Computed values

PET-MAD-S 1.6 (machine-learned potential) predicts that Sn2GePb (Pmm2) has a conventional cell volume of 135.5 Å³ and a number of atoms in the cell of 4. DFT (r2SCAN) predicts that barium tungsten oxide (BaW6O12) (I4/m) has a cell volume of 923.4 Å³ and a number of atoms in the cell of 76.